Calculated properties

formula; method; remark; result
film of Pm-3m Ba3SnO(110) on C2/c Lu2SiO5(20-1); r2SCAN+rVV10 with HSE06 band edges; this method failed a lab check: a barrier's change between two metals on one substrate; "n-type barrier height 1.22 eV; p-type barrier height 5.29 eV"
Rh(001) on top of BaO-terminated BaTiO3(001); r2SCAN+rVV10 with HSE06 band edges; the interface didn't stay intact; n-type barrier height 1.46 eV